First-principles data

Crystal	Space group	Functional	Result
CaSe	F-43m	r2SCAN+rVV10, for one domain at 0 K	magnitude of the longitudinal piezoelectric coefficient d_33 along c 0.0 pC/N
Mg2Hg3Te5	I-4m2, #119	GW (G0W0@r2SCAN)	computed direct gap E_g,dir 1.134 eV